Computed values

Ag2MgSiSe4 (I-42m) / r2SCAN + spin-orbit coupling / undoped conductivity over relaxation time (a, 900 K): 0.0039 ×10¹⁸ per Ω m s / undoped conductivity over relaxation time (c, 900 K): 0.0031 ×10¹⁸ per Ω m s
Sc2Te3 (P-31c) / r2SCAN + spin-orbit coupling (remark: The undoped crystal's own electrons and holes change the coefficient by 10 μV/K or more up to 10¹⁸ per cm³ at 300 K, up to 10¹⁹ at 600 K and up to 10²⁰ at 900 K, and the second set's often at heavier doping and lower temperature too. Those values hang on the gap, and on giving electrons and holes the same relaxation time. r2SCAN usually makes a gap too narrow. HSE06 gives these bands a gap of 0.54 eV) / undoped conductivity over relaxation time (a, 300 K): 0.097 ×10¹⁸ per Ω m s / undoped conductivity over relaxation time (a, 600 K): 1.5 ×10¹⁸ per Ω m s / undoped conductivity over relaxation time (a, 900 K): 4.3 ×10¹⁸ per Ω m s / undoped conductivity over relaxation time (c, 300 K): 0.051 ×10¹⁸ per Ω m s / undoped conductivity over relaxation time (c, 600 K): 1.0 ×10¹⁸ per Ω m s / undoped conductivity over relaxation time (c, 900 K): 3.2 ×10¹⁸ per Ω m s
Mg4SnGe (R-3m) / r2SCAN + spin-orbit coupling (remark: The undoped crystal's own electrons and holes change the coefficient by 10 μV/K or more up to 10¹⁹ per cm³ at 300 K, up to 10¹⁹ at 600 K and up to 10²⁰ at 900 K, and the second set's often at heavier doping and lower temperature too. Those values, of which some even have their sign reversed, hang on the gap, and on giving electrons and holes the same relaxation time. r2SCAN usually makes a gap too narrow. HSE06 gives these bands a gap of 0.13 eV) / undoped conductivity over relaxation time (a, 300 K): 0.45 ×10¹⁸ per Ω m s / undoped conductivity over relaxation time (a, 600 K): 2.6 ×10¹⁸ per Ω m s / undoped conductivity over relaxation time (a, 900 K): 6.6 ×10¹⁸ per Ω m s / undoped conductivity over relaxation time (c, 300 K): 0.19 ×10¹⁸ per Ω m s / undoped conductivity over relaxation time (c, 600 K): 1.3 ×10¹⁸ per Ω m s / undoped conductivity over relaxation time (c, 900 K): 3.7 ×10¹⁸ per Ω m s
c-Zr3N4 (I-43d) / r2SCAN + spin-orbit coupling (remark: The undoped crystal's own electrons and holes change the coefficient by 10 μV/K or more up to 10¹⁸ per cm³ at 900 K, and the second set's often at heavier doping and lower temperature too. Those values hang on the gap, and on giving electrons and holes the same relaxation time. r2SCAN usually makes a gap too narrow. HSE06 gives these bands a gap of 1.53 eV) / undoped conductivity over relaxation time (600 K): 0.00050 ×10¹⁸ per Ω m s / undoped conductivity over relaxation time (900 K): 0.022 ×10¹⁸ per Ω m s
Sr2MgBiSb (Cmc21) / r2SCAN + spin-orbit coupling (remark: The undoped crystal's own electrons and holes change the coefficient by 10 μV/K or more up to 10¹⁸ per cm³ at 900 K, and the second set's often at heavier doping and lower temperature too. Those values hang on the gap, and on giving electrons and holes the same relaxation time. r2SCAN usually makes a gap too narrow. HSE06 gives these bands a gap of 0.88 eV) / undoped conductivity over relaxation time (600 K): 0.0024 ×10¹⁸ per Ω m s / undoped conductivity over relaxation time (900 K): 0.054 ×10¹⁸ per Ω m s
YGaI (P-3m1) / r2SCAN + spin-orbit coupling (remark: The undoped crystal's own electrons and holes change the coefficient by 10 μV/K or more up to 10²¹ per cm³ at 300 K, up to 10²¹ at 600 K and up to 10²¹ at 900 K, and the second set's often at heavier doping and lower temperature too. Those values, of which some even have their sign reversed, hang on the overlap, and on giving electrons and holes the same relaxation time. r2SCAN can close a real gap. HSE06 gives these bands no gap) / undoped conductivity over relaxation time (300 K): 32 ×10¹⁸ per Ω m s / undoped conductivity over relaxation time (600 K): 35 ×10¹⁸ per Ω m s / undoped conductivity over relaxation time (900 K): 38 ×10¹⁸ per Ω m s
Cu2HgSiSe3S (Cm) / r2SCAN + spin-orbit coupling (remark: The undoped crystal's own electrons and holes change the coefficient by 10 μV/K or more up to 10¹⁹ per cm³ at 600 K and up to 10²⁰ at 900 K, and the second set's often at heavier doping and lower temperature too. Those values, of which some even have their sign reversed, hang on the gap, and on giving electrons and holes the same relaxation time. r2SCAN usually makes a gap too narrow. HSE06 gives these bands a gap of 1.05 eV) / undoped conductivity over relaxation time (third, 300 K): 0.0013 ×10¹⁸ per Ω m s / undoped conductivity over relaxation time (third, 600 K): 0.12 ×10¹⁸ per Ω m s / undoped conductivity over relaxation time (third, 900 K): 0.68 ×10¹⁸ per Ω m s
Y3CuGeSe7 (P63) / r2SCAN + spin-orbit coupling / undoped conductivity over relaxation time (a, 900 K): 0.00086 ×10¹⁸ per Ω m s / undoped conductivity over relaxation time (c, 900 K): 0.0015 ×10¹⁸ per Ω m s
CdGaSbS (R3m) / r2SCAN + spin-orbit coupling (remark: The undoped crystal's own electrons and holes change the coefficient by 10 μV/K or more up to 10¹⁸ per cm³ at 600 K and up to 10¹⁹ at 900 K, and the second set's often at heavier doping and lower temperature too. Those values hang on the gap, and on giving electrons and holes the same relaxation time. r2SCAN usually makes a gap too narrow. HSE06 gives these bands a gap of 0.68 eV) / undoped conductivity over relaxation time (300 K): 0.00066 ×10¹⁸ per Ω m s / undoped conductivity over relaxation time (600 K): 0.060 ×10¹⁸ per Ω m s / undoped conductivity over relaxation time (900 K): 0.35 ×10¹⁸ per Ω m s
AgBO2 (Cc) / r2SCAN + spin-orbit coupling / undoped conductivity over relaxation time (best conducting, 900 K): 0.00025 ×10¹⁸ per Ω m s / undoped conductivity over relaxation time (second, 900 K): 0.00023 ×10¹⁸ per Ω m s / undoped conductivity over relaxation time (third, 900 K): 0.00013 ×10¹⁸ per Ω m s
Ge3Si13 (P1) / HSE06 + spin-orbit coupling / undoped conductivity over relaxation time (600 K): 0.00033 ×10¹⁸ per Ω m s / undoped conductivity over relaxation time (900 K): 0.020 ×10¹⁸ per Ω m s
CoAs2 (P21/c) / HSE06 + spin-orbit coupling / undoped conductivity over relaxation time (300 K): 0.010 ×10¹⁸ per Ω m s / undoped conductivity over relaxation time (600 K): 0.55 ×10¹⁸ per Ω m s / undoped conductivity over relaxation time (900 K): 2.9 ×10¹⁸ per Ω m s
Ge3As2Te6 (R3m) / r2SCAN + spin-orbit coupling (remark: The undoped crystal's own electrons and holes change the coefficient by 10 μV/K or more up to 10²⁰ per cm³ at 300 K, up to 10²⁰ at 600 K and up to 10²⁰ at 900 K, and the second set's often at heavier doping and lower temperature too. Those values hang on the overlap, and on giving electrons and holes the same relaxation time. r2SCAN can close a real gap. HSE06 gives these bands no gap) / undoped conductivity over relaxation time (300 K): 21 ×10¹⁸ per Ω m s / undoped conductivity over relaxation time (600 K): 25 ×10¹⁸ per Ω m s / undoped conductivity over relaxation time (900 K): 29 ×10¹⁸ per Ω m s
AuAsS (Pca21) / r2SCAN + spin-orbit coupling (remark: The undoped crystal's own electrons and holes change the coefficient by 10 μV/K or more up to 10¹⁸ per cm³ at 600 K and up to 10¹⁹ at 900 K, and the second set's often at heavier doping and lower temperature too. Those values hang on the gap, and on giving electrons and holes the same relaxation time. r2SCAN usually makes a gap too narrow. HSE06 gives these bands a gap of 0.84 eV) / undoped conductivity over relaxation time (300 K): 0.00012 ×10¹⁸ per Ω m s / undoped conductivity over relaxation time (600 K): 0.052 ×10¹⁸ per Ω m s / undoped conductivity over relaxation time (900 K): 0.50 ×10¹⁸ per Ω m s
SmAuSn (P63mc) / r2SCAN + spin-orbit coupling (remark: The undoped crystal's own electrons and holes change the coefficient by 10 μV/K or more up to 10²⁰ per cm³ at 300 K, up to 10²⁰ at 600 K and up to 10²⁰ at 900 K, and the second set's often at heavier doping and lower temperature too. Those values, of which some even have their sign reversed, hang on the overlap, and on giving electrons and holes the same relaxation time. r2SCAN can close a real gap. In the DFT code and without spin-orbit coupling, HSE06 gives these bands no gap) / undoped conductivity over relaxation time (300 K): 41 ×10¹⁸ per Ω m s / undoped conductivity over relaxation time (600 K): 44 ×10¹⁸ per Ω m s / undoped conductivity over relaxation time (900 K): 49 ×10¹⁸ per Ω m s
Hg4Te3Se (Pmn21) / r2SCAN + spin-orbit coupling (remark: The undoped crystal's own electrons and holes change the coefficient by 10 μV/K or more up to 10¹⁹ per cm³ at 300 K, up to 10²⁰ at 600 K and up to 10²⁰ at 900 K, and the second set's often at heavier doping and lower temperature too. Those values, of which some even have their sign reversed, hang on the gap, and on giving electrons and holes the same relaxation time. r2SCAN usually makes a gap too narrow. HSE06 gives these bands no gap) / undoped conductivity over relaxation time (c, 300 K): 0.50 ×10¹⁸ per Ω m s / undoped conductivity over relaxation time (c, 600 K): 1.7 ×10¹⁸ per Ω m s / undoped conductivity over relaxation time (c, 900 K): 3.2 ×10¹⁸ per Ω m s
KBa4Sb3O (I4/mcm) / r2SCAN + spin-orbit coupling (remark: The undoped crystal's own electrons and holes change the coefficient by 10 μV/K or more up to 10¹⁸ per cm³ at 900 K, and the second set's often at heavier doping and lower temperature too. Those values hang on the gap, and on giving electrons and holes the same relaxation time. r2SCAN usually makes a gap too narrow. HSE06 gives these bands a gap of 1.59 eV) / undoped conductivity over relaxation time (a, 600 K): 0.00019 ×10¹⁸ per Ω m s / undoped conductivity over relaxation time (a, 900 K): 0.016 ×10¹⁸ per Ω m s / undoped conductivity over relaxation time (c, 600 K): 1.7e-05 ×10¹⁸ per Ω m s / undoped conductivity over relaxation time (c, 900 K): 0.0014 ×10¹⁸ per Ω m s
IrBi2 (P21/c) / HSE06 + spin-orbit coupling / undoped conductivity over relaxation time (best conducting, 300 K): 0.46 ×10¹⁸ per Ω m s / undoped conductivity over relaxation time (best conducting, 600 K): 2.5 ×10¹⁸ per Ω m s / undoped conductivity over relaxation time (best conducting, 900 K): 6.5 ×10¹⁸ per Ω m s / undoped conductivity over relaxation time (second, 300 K): 0.43 ×10¹⁸ per Ω m s / undoped conductivity over relaxation time (second, 600 K): 2.4 ×10¹⁸ per Ω m s / undoped conductivity over relaxation time (second, 900 K): 6.5 ×10¹⁸ per Ω m s
CuRhO2 (P63/mmc) / r2SCAN + spin-orbit coupling (remark: The undoped crystal's own electrons and holes change the coefficient by 10 μV/K or more up to 10¹⁹ per cm³ at 900 K, and the second set's often at heavier doping and lower temperature too. Those values, of which some even have their sign reversed, hang on the gap, and on giving electrons and holes the same relaxation time. r2SCAN usually makes a gap too narrow. HSE06 gives these bands a gap of 2.25 eV) / undoped conductivity over relaxation time (600 K): 0.0016 ×10¹⁸ per Ω m s / undoped conductivity over relaxation time (900 K): 0.071 ×10¹⁸ per Ω m s
Ca3HfZr2N6 (C2/m) / HSE06 + spin-orbit coupling / undoped conductivity over relaxation time (900 K): 0.0017 ×10¹⁸ per Ω m s
Na2ZnGe (Cmcm) / HSE06 + spin-orbit coupling / undoped conductivity over relaxation time (300 K): 3.9 ×10¹⁸ per Ω m s / undoped conductivity over relaxation time (600 K): 6.4 ×10¹⁸ per Ω m s / undoped conductivity over relaxation time (900 K): 9.8 ×10¹⁸ per Ω m s
Ga4GeSb2Se (I-42m) / HSE06 + spin-orbit coupling / undoped conductivity over relaxation time (300 K): 1e-05 ×10¹⁸ per Ω m s / undoped conductivity over relaxation time (600 K): 0.011 ×10¹⁸ per Ω m s / undoped conductivity over relaxation time (900 K): 0.16 ×10¹⁸ per Ω m s
Ag3Bi3SnSe8 (R-3m) / r2SCAN + spin-orbit coupling (remark: The undoped crystal's own electrons and holes change the coefficient by 10 μV/K or more up to 10¹⁹ per cm³ at 300 K, up to 10²⁰ at 600 K and up to 10²⁰ at 900 K, and the second set's often at heavier doping and lower temperature too. Those values hang on the gap, and on giving electrons and holes the same relaxation time. r2SCAN usually makes a gap too narrow. HSE06 gives these bands a gap of 0.45 eV) / undoped conductivity over relaxation time (a, 300 K): 0.55 ×10¹⁸ per Ω m s / undoped conductivity over relaxation time (a, 600 K): 3.0 ×10¹⁸ per Ω m s / undoped conductivity over relaxation time (a, 900 K): 7.3 ×10¹⁸ per Ω m s / undoped conductivity over relaxation time (c, 300 K): 0.30 ×10¹⁸ per Ω m s / undoped conductivity over relaxation time (c, 600 K): 1.8 ×10¹⁸ per Ω m s / undoped conductivity over relaxation time (c, 900 K): 4.7 ×10¹⁸ per Ω m s
β-WP2 / HSE06 + spin-orbit coupling / undoped conductivity over relaxation time (c, 300 K): 110 ×10¹⁸ per Ω m s / undoped conductivity over relaxation time (c, 600 K): 110 ×10¹⁸ per Ω m s / undoped conductivity over relaxation time (c, 900 K): 110 ×10¹⁸ per Ω m s